Calculated properties

With TM, we obtain for orthorhombic Co5CuIn6 (space group Cmmm) (remark: doubtful: it includes the strain energy of another functional's geometry) a heat of formation of 0.0 eV/atom.
Calculations on orthorhombic Ta4VW (space group Pmmm) (1 + 1 superlattice) with DFT (PBEsol) yield a heat of formation of 0.0 eV/atom.
With r2SCAN+rVV10, we obtain for monoclinic Tl2ScPaTe4 (space group P2/m) a heat of formation of -0.9 eV/atom.
Calculations on In3AlP4 (space group I-42m) with r2SCAN meta-GGA yield a heat of formation of -0.5 eV/atom.
With r2SCAN meta-GGA, we obtain for monoclinic Mn2Te3 (space group P21/m) a heat of formation of -0.4 eV/atom.
With r2SCAN meta-GGA, we obtain for tetragonal LaTiPt2Zn (space group I-4m2) a heat of formation of -0.9 eV/atom.
With r2SCAN+rVV10, we obtain for monoclinic YCu2ScTe4 (space group P2/m) a heat of formation of -1.0 eV/atom.
With r2SCAN meta-GGA, we obtain for Ca2HfZr3Ir4 (space group C222) a heat of formation of -0.8 eV/atom.
Calculations on trigonal GdLuCu2Ge2 (space group P3m1) with r2SCAN meta-GGA yield a heat of formation of -0.7 eV/atom.
With r2SCAN+rVV10, we obtain for Sr2Y4Sb3N2 (space group I4/mmm) a heat of formation of -1.5 eV/atom.
Calculations on orthorhombic Mg2PSb3 (space group Cmc21) with rev-vdW-DF2 yield a heat of formation of 0.0 eV/atom.
Calculations on tetragonal CaMgAu2Al (space group I-4m2) with HSE06 hybrid DFT (remark: doubtful: it includes the strain energy of another functional's geometry) yield a heat of formation of -0.6 eV/atom.
Calculations on Ir3Pd3Ge2Si (space group P-6) with r2SCAN+SOC (remark: doubtful: it includes the strain energy of another functional's geometry) yield a heat of formation of -0.3 eV/atom.
Calculations on monoclinic LiEu2Si3 (space group C2/m) with r2SCAN meta-GGA yield a heat of formation of -0.6 eV/atom.
Calculations on monoclinic ZrSnS2Se2 (space group Cm) with HSE06+D3(BJ) yield a heat of formation of -1.0 eV/atom.
Calculations on tetragonal Ba3GeO4 (space group P-4) with r2SCAN meta-GGA yield a heat of formation of -2.5 eV/atom.
Calculations on rhombohedral Rb6ZnTl6Sn6 (space group R-3) with r2SCAN meta-GGA yield a heat of formation of -0.2 eV/atom.
With r2SCAN meta-GGA, we obtain for tetragonal Sc3PdH4 (space group P4/mmm) a heat of formation of -0.8 eV/atom.
With rVV10, we obtain for GeH3Cl (space group Cmc21) a heat of formation of -0.2 eV/atom.
With optB86b-vdW, we obtain for monoclinic Cu2Al2SO3 (space group Cm) (remark: doubtful: it includes the strain energy of another functional's geometry) a heat of formation of -1.8 eV/atom.
Calculations on tetragonal EuMnNH2 (space group P4/mmm) with r2SCAN meta-GGA yield a heat of formation of -0.7 eV/atom.
With r2SCAN+U, we obtain for monoclinic Sr5Ca3Mn7TiO24 (space group Cm) a heat of formation of -2.6 eV/atom.
With r2SCAN meta-GGA, we obtain for triclinic CdSnGeAsP (space group P1) a heat of formation of -0.1 eV/atom.
With DFT (PBEsol), we obtain for MgZrTe2 (space group P63/mmc) a heat of formation of -0.8 eV/atom.
With r2SCAN meta-GGA, we obtain for orthorhombic Mg6Cu2Zn (space group Immm) a heat of formation of -0.1 eV/atom.
With HSE06 hybrid DFT, we obtain for hexagonal Pd3Ni3Ge2Si (space group P-62m) (remark: doubtful: it includes the strain energy of another functional's geometry) a heat of formation of -0.6 eV/atom.
With r2SCAN meta-GGA, we obtain for tetragonal Ca2Cu3Zn4Al (space group P-4m2) a heat of formation of -0.2 eV/atom.
Calculations on rhombohedral Tl2PtU3O12 (space group R-3m) with r2SCAN meta-GGA yield a heat of formation of -2.4 eV/atom.
Calculations on rhombohedral Cs3Tb3NpS8 (space group R-3m) with r2SCAN+rVV10 yield a heat of formation of -2.1 eV/atom.
With r2SCAN+D3(BJ), we obtain for trigonal RbLiTeI6 (space group P312) a heat of formation of -1.0 eV/atom.
With r2SCAN+rVV10, we obtain for Ba7AuBi2O2 (space group I4/mmm) a heat of formation of -1.6 eV/atom.
Calculations on orthorhombic Cs2Au (space group Pbcn) with r2SCAN meta-GGA yield a heat of formation of -0.2 eV/atom.